{"formula": "AuScO₂", "sg": "No. 166", "case": "at 600 K", "xc": "r²SCAN", "κ_lat (a axis) [W/m·K]": 7.0, "lattice thermal conductivity κ_l in the b direction [W/m·K]": 7.0, "lattice thermal conductivity along the c axis [W/m·K]": 8.7}
{"formula": "Cs₂Pb(NO₃)₂Cl₂", "sg": "No. 141", "xc": "r²SCAN", "formation energy relative to the convex hull [meV/atom]": 0.0, "E_coh [eV/atom]": 3.73, "ρ_calc [g/cc]": 4.14, "energy of formation including the spin-orbit interaction [eV/atom]": -1.140}